Q: What does r²SCAN+rVV10 give for As2Mn6Se3 (R3m)?
A: The conventional cell volume (hexagonal axes, 33 atoms) is 679.5 Å³.

Task: estimate the SevenNet-0 (machine-learned potential) result for Ba2O9SrZr3 (Pmm2).
Answer: volume of the unit cell 228.4 Å³ and number of formula units Z 1

Task: estimate the PBEsol result for MnNiO7V2 (C2) (remark: not the ground state).
Answer: unit cell volume (Z = 2) 256.5 Å³ and volume per atom 11.66 Å³

Task: estimate the AM05 result for CaPt3Zr2 (P4/mmm).
Answer: cell volume V 117.5 Å³ and number of atoms in the cell 6

Task: estimate the PBEsol result for Sb2SiZn (P3m1).
Answer: volume of the conventional unit cell 112.0 Å³, number of atoms in the cell 4 and volume per atom 27.99 Å³

Q: What does r2SCAN give for PdSi5W4 (P4/mmm)?
A: The unit-cell volume (10 atoms) is 140.0 Å³.

Q: What does PBEsol give for yttrium tantalate (P21/c)?
A: The conventional cell volume is 155.7 Å³ and the number of formula units Z is 2.

Q: What does PET-OMAD-S+D3(BJ) (machine-learned potential) give for zinc sulfide (P6222)?
A: The unit-cell volume (6 atoms) is 100.7 Å³ and the volume per atom is 16.79 Å³.

Q: What does PET-MAD-S 1.6 (machine-learned potential) give for ordered Mg0.625Zn0.375O (I4/mmm)?
A: The unit cell volume is 302.9 Å³ and the number of atoms in the cell is 32.

Q: What does PW91 give for tetragonal lead titanate?
A: The unit cell volume is 69.97 Å³, the number of formula units Z is 1 and the volume per atom is 13.99 Å³.

Q: What does HSE06 give for AgAl (P2/m)?
A: The unit cell volume is 100.4 Å³, the number of atoms in the cell is 6 and the volume per atom is 16.73 Å³.

Q: What does r2SCAN give for orthorhombic Fe3B (Pnma)?
A: The unit cell volume is 158.6 Å³ and the number of formula units Z is 4.

Task: estimate the PET-OMat-S (machine-learned potential) result for orthorhombic magnesium silicon nitride (Pna21).
Answer: cell volume (16 atoms) 173.7 Å³ and volume per atom 10.86 Å³

Task: estimate the r2SCAN result for LiO6TaTe (R3).
Answer: cell volume (hexagonal axes) 305.4 Å³, number of atoms in the cell 27 and volume per atom 11.31 Å³

Q: What does r²SCAN+U give for InLaNiO6Ru (Pc)?
A: The cell volume (Z = 2) is 234.0 Å³ and the volume per atom is 11.70 Å³.

Task: estimate the PBEsol result for chalcopyrite CuSe2Tl.
Answer: cell volume 402.0 Å³, number of atoms in the cell 16 and volume per atom 25.13 Å³